Calculated properties

- Ce3NaGeS7 in P6_3: HSE06 hybrid DFT calculated least direct gap 3.14 eV
- CeCa2LiTe4 in P2/m: r2SCAN+rVV10 electrons per atom (filled shells, Ce 5d) 1.8, electrons per atom (filled shells, Ce 4f) 1.3, band centre from the valence band top (filled shells, Ce 4f) -0.16 eV, electrons per atom (filled shells, Te 5s) 1.8, band centre from the valence band top (filled shells, Te 5s) -10.55 eV, electrons per atom (filled shells, Te 5p) 5.1
- Rh3In3Sn in R-3m: r2SCAN meta-GGA states at the Fermi level per eV per atom of its element (Rh 4d) 0.56, states at the Fermi level per eV per atom of its element (In 5s) 0.037, states at the Fermi level per eV per atom of its element (In 5p) 0.26, states at the Fermi level per eV per atom of its element (Sn 5s) 0.059, states at the Fermi level per eV per atom of its element (Sn 5p) 0.34
- alpha-Ta2C in P-3m1: r2SCAN + SOC (remark: The undoped crystal's own electrons and holes change the coefficient by 10 μV/K or more up to 10²¹ per cm³ at 300 K, up to 10²¹ at 600 K and up to 10²¹ at 900 K, and the second set's often at heavier doping and lower temperature too. Those values, of which some even have their sign reversed, hang on the overlap, and on giving electrons and holes the same relaxation time. r2SCAN can close a real gap. HSE06 gives these bands no gap) undoped Seebeck coefficient with scattering by density of states (300 K) -10 μV/K, undoped Seebeck coefficient with scattering by density of states (600 K) -27 μV/K, undoped Seebeck coefficient with scattering by density of states (900 K) -37 μV/K
- WTeO6 in Fm-3m: HSE06 hybrid DFT calculated least direct gap 3.35 eV, calculated band gap with spin-orbit coupling 3.32 eV, calculated least direct gap with spin-orbit coupling 3.34 eV
- InIrZr in P-62m: r2SCAN meta-GGA field gradient Vzz (Zr) -3.97 ×10²¹ V/m², field gradient's asymmetry (Zr) 0.71, quadrupole coupling size (Zr) 16.9 MHz, highest NQR line (Zr) 4.69 MHz, field gradient Vzz (In) 10.1 ×10²¹ V/m², field gradient's asymmetry (In) 0.35
- Ba3Y2WO9 in Immm: r2SCAN meta-GGA mean electron mass 1.60 electron masses
- Chevrel-phase Mo6PbSe8: r2SCAN meta-GGA interband ε2 (3 eV) 15, interband ε2 (5 eV) 12